crystal; symmetry; method; unit cell volume [Å³]; number of atoms in the cell
tetragonal LiMg₂CoH₄; I-42m; GGA-PBE; 147.8; 16